Simulation summary

PbBi2O4 in C2/m | r²SCAN+rVV10 | volume of the conventional unit cell: 497.6 Å³ | number of formula units Z: 4 | volume per atom: 17.77 Å³
Ag₂Cd₂Ca in I4/mmm | MS-B86bl | unit cell volume: 238.6 Å³ | number of atoms in the cell: 10
BSe in R3m | r²SCAN+rVV10 | unit-cell volume (hexagonal axes): 195.4 Å³ | number of formula units Z: 6 | volume per atom: 16.28 Å³
AgLaSeTe in R3m | PET-MAD-S 1.6+D3(BJ) (machine-learned potential) (remark: doubtful: it relaxed to a cell whose proportions differ from the given one's by over 8%) | unit cell volume (hexagonal axes, Z = 3): 336.9 Å³ | volume per atom: 28.08 Å³